First-principles data

## trigonal Au$_4$Ga$_3$Sn$_3$ (P3m1)
r2SCAN results
unit-cell volume (Z = 1): 215.1 Å³
volume per atom: 21.51 Å³

## rhombohedral Li$_2$TaSbO$_6$ (R$\bar{3}$)
CHGNet 0.3.0 (machine-learned potential) results
unit-cell volume (hexagonal axes, 30 atoms): 326.5 Å³
volume per atom: 10.88 Å³

## rutile CoF$_2$
PBE+U results
unit-cell volume: 72.28 Å³
number of formula units Z: 2

## cubic InAl$_3$P$_4$ (P$\bar{4}$3m)
r2SCAN+rVV10 results
unit-cell volume (8 atoms): 172.6 Å³

## orthorhombic Ra$_4$SnSiS$_8$ (Pmc2$_1$)
r2SCAN+rVV10 results
unit-cell volume: 809.2 Å³
number of formula units Z: 2
volume per atom: 28.90 Å³

## tetragonal Ta$_2$Pd$_3$Ru$_3$Si$_4$ (I4/mmm)
HSE06 results
unit-cell volume: 331.7 Å³
number of formula units Z: 2
volume per atom: 13.82 Å³

## monoclinic CdAl$_2$Te$_2$Se$_2$ (C2)
r2SCAN results
unit-cell volume: 414.0 Å³
number of atoms in the cell: 14

## orthorhombic SrCaPd$_{10}$H (Cmmm)
r2SCAN+rVV10 results
unit-cell volume (Z = 2): 438.6 Å³

## tetragonal Cu$_3$Ga$_2$Al (P4/mmm)
r2SCAN-L results
unit-cell volume (Z = 1): 81.05 Å³

## rhombohedral Ga$_3$Al$_2$P$_2$Sb$_3$ (R3m)
r2SCAN results
unit-cell volume (hexagonal axes, 30 atoms): 759.2 Å³
volume per atom: 25.31 Å³

## monoclinic Ga$_4$PAs$_3$ (Pm)
GFN1-xTB (tight binding) results
unit-cell volume: 188.8 Å³
number of atoms in the cell: 8

## BaPt2BiSb (P21/m)
r2SCAN results
unit-cell volume (Z = 2): 252.6 Å³
volume per atom: 25.26 Å³

## orthorhombic Zn$_5$Al$_{18}$O$_{32}$ (Cmm2)
HSE06 results
unit-cell volume (110 atoms): 1035 Å³

## orthorhombic Ni$_2$FeCo (Pmm2)
PET-OMat-S (machine-learned potential) results
unit-cell volume: 43.91 Å³
number of atoms in the cell: 4

## rock-salt RbF (Fm-3m)
SevenNet-0+D3(BJ) (machine-learned potential) results
unit-cell volume (Z = 4): 181.3 Å³

## CdGe5Te6 (P3m1)
r2SCAN+D4 results
unit-cell volume: 337.7 Å³
number of atoms in the cell: 12

## tetragonal EuAg$_2$Si$_2$ (I4/mmm)
PBE results
unit-cell volume (Z = 2): 196.1 Å³

## triclinic KLi$_3$TiO$_4$ (P$\bar{1}$)
r2SCAN+rVV10 results
unit-cell volume: 416.2 Å³
number of atoms in the cell: 36

## trigonal W$_4$S$_3$Se$_5$ (P3m1)
PET-OMat-S+D3(BJ) (machine-learned potential) results
unit-cell volume (12 atoms): 228.3 Å³
volume per atom: 19.03 Å³

## Li6PO5I (F-43m)
PBEsol results
unit-cell volume (Z = 4): 590.8 Å³

## rhombohedral HfHgO$_3$ (R32)
PBE results
unit-cell volume (hexagonal axes): 460.1 Å³
number of atoms in the cell: 30
volume per atom: 15.34 Å³

## tetragonal Cr$_9$Ga$_2$Si (P4$_2$/mmc)
r2SCAN results
unit-cell volume (24 atoms): 308.2 Å³

## tetragonal HfFePt$_2$ (P4/mmm)
PBEsol results
remark: doubtful: it relaxed to a cell whose proportions differ from the given one's by over 8%
unit-cell volume: 59.81 Å³
number of formula units Z: 1
volume per atom: 14.95 Å³

## cubic Co$_3$Pd (Pm$\bar{3}$m)
EAM (force field) results
unit-cell volume: 49.07 Å³
number of formula units Z: 1
volume per atom: 12.27 Å³